{"formula": "Na2MoO4", "sg": "Fddd", "xc": "GLLB-SC", "calculated minimum direct gap minus fundamental gap from GLLB-SC [eV]": 0.01}